Simulation summary

Formula & Space group & Case & Functional & Remark & Result & experimental value \\
\hline
tetragonal Cu₂PtPd₆ & P4₂/mnm & - & r²SCAN & - & N_4d(EF) of Pd in states/(eV·Pd atom) 1.00; N_5d(EF) of Pt in states/(eV·Pt atom) 1.28; N_3d(EF) of Cu in states/(eV·Cu atom) 0.34 & - \\
triclinic C₈H₁₀O₃ & P1̄ & - & r2SCAN+rVV10 & - & energy spacing of the two uppermost valence bands 0.10 eV & - \\
orthorhombic CrMo₂B₂ & Immm & - & r²SCAN & - & 4d orbital population per Mo atom (occupied states) 5.1; centroid of the occupied Mo 4d PDOS (EF = 0) -3.35 eV; 3d orbital population per Cr atom (occupied states) 5.1; centroid of the occupied Cr 3d PDOS (EF = 0) -2.51 eV; 2p orbital population per B atom (occupied states) 2.5; centroid of the occupied B 2p PDOS (EF = 0) -4.58 eV & - \\
rhombohedral Sn₃TiSc₂Na₂O₁₂ & R3 & - & r²SCAN & - & formation energy from the elements -2.60 eV atom⁻¹ & - \\
film of paraelectric BaAl₂O₄ (0001) on cubic CdTe (110) & - & - & r2SCAN+rVV10 with HSE06 band edges & - & Ev(film) - Ev(substrate) -2.47 eV; Ec(film) - Ec(substrate) 1.88 eV & - \\
Nb6IrGa & Pm-3 & - & r²SCAN & - & 4d orbital population per Nb atom (occupied states) 4.2; centroid of the occupied Nb 4d PDOS (EF = 0) -2.28 eV; 5d orbital population per Ir atom (occupied states) 7.7; centroid of the occupied Ir 5d PDOS (EF = 0) -3.68 eV; 4s orbital population per Ga atom (occupied states) 1.0; centroid of the occupied Ga 4s PDOS (EF = 0) -7.34 eV & - \\
Cu3AgCd2Si2O4Te4 & C2 & - & r²SCAN & - & me* 0.26 m₀ & - \\
triclinic C₁₈H₂₄N₆O₆S₂ & P1̄ & - & r2SCAN with spin–orbit coupling & - & SOC-induced valence-band spin splitting 0.00 meV; coefficient α of the SOC-induced valence-band spin splitting 0.00 eV Å; conduction-electron spin splitting 0.00 meV; spin-splitting parameter α of the conduction band 0.00 eV Å & - \\
monoclinic Hf₂Ga₂O₇ & C2/m & - & TASK & - & direction-averaged hole mass mh (harmonic mean) 1.718 m₀ & - \\
rhombohedral SnGaPd₄Mg₂ & R3̄m & - & r²SCAN & - & EFG tensor eigenvalue Vzz for Mg 0.20 ×10²¹ V/m²; asymmetry parameter of the electric field gradient at Mg 0.00; Mg NQCC (absolute value) 0.972 MHz; highest ν_NQR(Mg) 0.292 MHz; EFG tensor eigenvalue Vzz for Ga -0.71 ×10²¹ V/m²; asymmetry parameter of the electric field gradient at Ga 0.00 & - \\
amorphous S₅₇Ag₂₀Ge₁₂Si₁₁ & - & - & r2SCAN+rVV10 & a learned potential made the glass & mass density ρm 3.87 g/cm^3 & - \\
Ra2OsH6 & Fm-3m & - & r²SCAN & - & nearest-neighbour Os–H distance 1.73 Å; nearest-neighbour Ra–H distance 2.95 Å & - \\
hexagonal Sn₂Rh₃Ca & P6mm & - & r²SCAN & - & L* 79; CIELAB a* 6; b* coordinate in CIELAB colour space 7; colour coordinate C* (CIELAB) 9 & - \\
rhombohedral Cd₅SSe₄ & R3m & - & mBJ & - & direction-averaged hole mass mh (harmonic mean) 0.456 m₀ & - \\
Mg4CdS5 & I-4m2 & - & GGA-PBEsol & without LO-TO splitting & highest phonon wavenumber at q = 0 (without LO–TO splitting) 401 1/cm & - \\
orthorhombic Mn₆SiB₂ & Immm & - & r²SCAN & - & C11 224 GPa; C12 82.0 GPa; C13 69.5 GPa; C22 262 GPa; C23 98.2 GPa; C33 351 GPa & - \\
Mg₀.₃₇₅Zn₀.₆₂₅TiO₃ & R3̄ & random alloy & HSE & - & conduction band edge near k = (0.13, 0.11, 0.35) relative to the VBM 5.11 eV & - \\
Sr2ZrVO6 & P-1 & - & r2SCAN+U & - & energy above hull (E_hull) 21 meV atom⁻¹; crystallographic density Dx 5.41 g/cm^3 & - \\
tetragonal YGe₂ & I4₁/amd & (001) in-plane biaxial strain of -2% & HSE & - & theoretical band gap Eg 0.00 eV & unstrained YGe2 (Cc (tetragonal), I41/amd): band gap 0 eV (a metal, no gap) \\
LiGaHfCl6 & P-31c & - & r2SCAN+rVV10 & - & nearest-neighbour Hf–Cl distance 2.46 Å; nearest-neighbour Li–Cl distance 2.54 Å; nearest-neighbour Ga–Cl distance 2.95 Å & - \\
rhombohedral Tl₂O (0001) with a bcc Mo (110) overlayer & - & - & r2SCAN+rVV10 & - & shortest nearest-neighbour distance across the interface 2.76 Å; dipole-induced potential shift at the interface 0.897 eV & - \\
tetragonal Bi₈O₈Te₃S & P4/mmm & - & r²SCAN & - & mean atomic volume 19.8 Å3/atom & - \\
LaSc3(BO3)4 & C2/c & (001) surface, ending in O over O and B, from the bulk band edges & r²SCAN & - & VBM depth below vacuum 7.07 eV & - \\
monoclinic C₆H₁₀Cl₂Cu₂N₂O₂ & C2/c & - & r2SCAN+rVV10 & - & energy spacing of the two uppermost valence bands 0.00 eV & - \\
tetragonal Cu₅ZrY₄ & P4/mmm & - & r²SCAN & - & unscreened Drude plasma energy 4.20 eV; lowest unscreened intraband plasma energy over electric-field directions 3.16 eV; lowest plasmon energy ħω_pl 12.32 eV; −ε′/ε″ (633 nm) 0.41; solar absorptivity of the opaque material 40 %; daylight transmittance of a 10 nm film 46 % & - \\
orthorhombic AgC₄PN₄F₂ & Pbcm & - & r²SCAN & - & energy above hull (E_hull) 572 meV atom⁻¹; cohesive energy 4.88 eV atom⁻¹; crystallographic density Dx 2.16 g/cm^3 & - \\
interface between Sc₀.₉La₀.₁O₁.₅ and GaN & - & - & r2SCAN with hybrid band edges & a learned potential made the glass & Ev(semiconductor) - Ev(insulator) 1.03 eV & - \\
orthorhombic InRbSe & Cmcm & - & MACE-MPA-0 (machine-learned potential) & without LO-TO splitting & highest phonon wavenumber at q = 0 (without LO–TO splitting) 162 1/cm & - \\
tetragonal TiHf₂O₆ & P4₂/mnm & electrons & r2SCAN with spin–orbit coupling & - & thermopower S with 1e+18 carriers/cm³ at room temperature -805 μV/K; thermopower S with 1e+19 carriers/cm³ at room temperature -607 μV/K; thermopower S with 1e+20 carriers/cm³ at room temperature -409 μV/K; thermopower S with 1e+21 carriers/cm³ at room temperature -215 μV/K & - \\
hexagonal AlInPt₂ & P6₃/mmc & - & r²SCAN & - & Re(ε) at 633 nm 0.79; imaginary part of the relative permittivity at 633 nm 20 & - \\
tetragonal TlIr₂Sm₅ & I4/mcm & - & r²SCAN & 4f moments left out & largest local moment 0.04 μB; magnetisation μ0M 0.04 T; unsigned degree of spin polarisation at EF 7 % & - \\
NaBaP3O6N3H3 & C2/m & - & r²SCAN & - & nearest-neighbour N–H distance 1.02 Å; nearest-neighbour P–O distance 1.50 Å; nearest-neighbour Na–O distance 2.31 Å; nearest-neighbour Ba–O distance 2.68 Å & - \\